Computed values

When WSe₃ (P4/ncc, no. 130) is calculated with GFN1-xTB (tight binding) (remark: doubtful: it relaxed to a cell whose proportions differ from the given one's by over 8%), the volume of the unit cell is 414.4 Å³ and the number of formula units Z is 4.
When InIr₂Hf (P4/mmm, no. 123) is calculated with r2SCAN, the conventional cell volume (4 atoms) is 67.68 Å³.
We ran LAK on jadarite (LiNaHSiB₃O₈) and found that its unit-cell volume (Z = 4) is 588.6 Å³ and its volume per atom is 9.810 Å³.
We ran CHGNet 0.3.0 (machine-learned potential) on Al₂NiCo (P4/mmm, no. 123) and found that its unit cell volume is 47.27 Å³ and its number of formula units Z is 1.
When wurtzite AlAs is calculated with HSE06+D3, the cell volume V is 88.56 Å³ and the number of atoms in the cell is 4.
When wurtzite HgTe (P63mc) is calculated with WC, the conventional cell volume is 138.6 Å³ and the number of atoms in the cell is 4.
We ran r2SCAN+rVV10 on Cu₃Ti₃Sb₄ (Fdd2, no. 43) and found that its volume of the unit cell (Z = 8) is 1534 Å³.
When SnPdTh (R3m, no. 160) is calculated with r2SCAN, the cell volume V (hexagonal axes, Z = 9) is 676.6 Å³.
We ran PBE+D3(BJ) on Al₂SeS (R3m, no. 160) (remark: doubtful) and found that its unit cell volume (hexagonal axes) is 275.5 Å³, its number of formula units Z is 3 and its volume per atom is 22.96 Å³.
We ran r2SCAN+D3(BJ) on Cu₃BS₄ (I-42m, no. 121) and found that its volume of the conventional unit cell is 246.7 Å³ and its number of formula units Z is 2.
When Rh₃Te₈ (R-3, no. 148) is calculated with r2SCAN, the unit cell volume (hexagonal axes, 33 atoms) is 826.0 Å³.
We ran r2SCAN on Zr2Ni2Au (P4/mbm) and found that its unit cell volume (Z = 2) is 162.4 Å³ and its volume per atom is 16.24 Å³.
We ran r2SCAN on Sc3Zr3TaN8 (P2/m) and found that its unit cell volume (Z = 1) is 183.3 Å³.
When Cd4SSeTe2 (R3m) is calculated with PBE, the unit cell volume (hexagonal axes) is 766.7 Å³, the number of formula units Z is 3 and the volume per atom is 31.94 Å³.
When Al₂Ag₂TaGe (I4/mmm, no. 139) is calculated with PET-OMat-S (machine-learned potential), the unit cell volume (24 atoms) is 412.3 Å³ and the volume per atom is 17.18 Å³.
When Zn8Ta7NbO28 (Cm) is calculated with r2SCANh, the unit cell volume (88 atoms) is 1177 Å³.
When VTiO₃ (R3c, no. 161) is calculated with PET-OMat-S (machine-learned potential) (remark: not the ground state), the unit cell volume (hexagonal axes) is 327.8 Å³ and the number of atoms in the cell is 30.
When FeB (P-6m2, no. 187) is calculated with PET-OMAD-S (machine-learned potential), the cell volume (Z = 1) is 15.89 Å³.
When Pb2La2ZnW2O12 (R-3) is calculated with PBEsol, the volume of the conventional unit cell (hexagonal axes, 57 atoms) is 738.0 Å³.
When Sn₂Co₂Ca (I4/mmm, no. 139) is calculated with PET-OMat-S (machine-learned potential), the unit cell volume (10 atoms) is 203.5 Å³ and the volume per atom is 20.35 Å³.
When Rh₃Cr (P6₃/mmc, no. 194) is calculated with PBEsol, the unit cell volume (8 atoms) is 103.5 Å³.
We ran r2SCAN+U on CoNiYO₄ (P2₁/m, no. 11) and found that its volume of the conventional unit cell (28 atoms) is 304.4 Å³ and its volume per atom is 10.87 Å³.
When GeSe (P3m1) is calculated with LDA (remark: doubtful: it relaxed to a cell whose proportions differ from the given one's by over 8%), the conventional cell volume is 46.52 Å³ and the number of atoms in the cell is 2.
When Al2C (P63/mmc) is calculated with r2SCAN, the cell volume V (6 atoms) is 78.74 Å³.
When ZrSi2 (Cmcm) is calculated with r2SCAN, the cell volume (12 atoms) is 201.0 Å³.
We ran SevenNet-0 (machine-learned potential) on Cu₂Pt₃W (P4/mmm, no. 123) and found that its conventional cell volume is 86.87 Å³, its number of atoms in the cell is 6 and its volume per atom is 14.48 Å³.
We ran r2SCAN on Pd2W4O11Te2 (I4/mmm) and found that its unit-cell volume (38 atoms) is 618.3 Å³ and its volume per atom is 16.27 Å³.
When Al₃Pd₂Co (P4/mmm, no. 123) is calculated with r2SCAN+rVV10, the cell volume V is 79.21 Å³ and the number of atoms in the cell is 6.
When Sr2SI2 (R-3m) is calculated with rVV10, the volume of the unit cell (hexagonal axes) is 552.8 Å³, the number of formula units Z is 3 and the volume per atom is 36.85 Å³.
When PtMo₅B₂ (I4/mcm, no. 140) is calculated with PBE, the unit cell volume (Z = 4) is 426.9 Å³ and the volume per atom is 13.34 Å³.
We ran r2SCAN+rVV10 on Tl₃NaRb₄I₈ (R-3m, no. 166) and found that its unit cell volume (hexagonal axes) is 2124 Å³ and its number of atoms in the cell is 48.
When Zr₃HfSe₈ (Amm2, no. 38) is calculated with SevenNet-0 (machine-learned potential), the volume of the conventional unit cell is 570.5 Å³ and the number of formula units Z is 2.